DFT results

1. Mg3PtAu [Fmmm]: r2SCAN meta-GGA ρλ along the worst axis 14.2 ×10⁻¹⁶ Ω m²
2. Sr6PtSb2 [P-62m]: r2SCAN+rVV10 ρλ along the worst axis 396 ×10⁻¹⁶ Ω m², current spin polarisation P 8 %